Computed values

According to r2SCAN+rVV10, monoclinic Ag₄ZnCl₆ (Cc, #9) has a mean Bader basin volume (Ag) of 21.4 Å³, a mean Bader basin volume (Zn) of 11.6 Å³ and a mean Bader basin volume (Cl) of 26.7 Å³. According to r2SCAN+U, monoclinic Co₃Cr(PO₄)₄ (Pm, #6) has a site moments (Cr) of -2.38 μB. According to DFT (r2SCAN), monoclinic Ca₃Al₂N₄ (100) (P2₁/c, #14) (terminated by Ca over N) has a surface energy of 1.14 J/m2. At the DFT (r2SCAN) level, monoclinic Tm₃O₄F (C2/c, #15) shows a density of 9.15 g/cm³ and an energy above competing phases of 43 meV/atom. At the r2SCAN+rVV10 level, orthorhombic Mg₄Te₃S (Pmn2₁, #31) shows a nearest neighbours (Mg–S) of 2.46 Å and a nearest neighbours (Mg–Te) of 2.77 Å. According to DFT (r2SCAN), Zr2N2S (P63/mmc) has a Frohlich mass (hole) of 0.50 m_e and a Frohlich mass (electron) of 0.45 m_e. At the r2SCAN with spin–orbit coupling level, AcBeAlO4 (I-4) shows a valence spin splitting of 0.00 meV and a conduction spin splitting of 0.00 meV. According to MS2, trigonal Hf₃ZrP₄ (P3m1, #156) has a theoretical band gap of 0.00 eV. At the DFT (r2SCAN) level, rhombohedral Ag₆SbF₁₂ (101̄1) (R3̄, #148) (terminated by F over AgF) shows an outer atoms move out from slab middle (F) of -0.14 Å. At the r2SCAN with HSE06's shift level, amorphous In₀.₇₈Ga₀.₁₆Zn₀.₀₆O₁.₄₇ (remark: a learned potential made the glass) shows a refractive index at 633 nm of 2.100. At the DFT (r2SCAN) level, trigonal BaMgCr₂O₈ (P3̄m1, #164) shows an electron density of states mass of 10 m_e, an effective density of conduction states at 300 K of 8e+20 per cm³, a distance to the next conduction band of 0.00 eV, a hole mass of 2.4 m_e, a hole density of states mass of 4.2 m_e and an effective density of valence states at 300 K of 2.1e+20 per cm³. At the DFT (r2SCAN) level, BiGeSbO6 (P-31c) shows an electrons per atom (filled shells, Ge 4p) of 0.9, a band centre from the valence band top (filled shells, Ge 4p) of -5.07 eV, an electrons per atom (filled shells, Sb 5s) of 0.7, a band centre from the valence band top (filled shells, Sb 5s) of -8.59 eV, an electrons per atom (filled shells, Sb 5p) of 1.1 and a band centre from the valence band top (filled shells, Sb 5p) of -5.17 eV.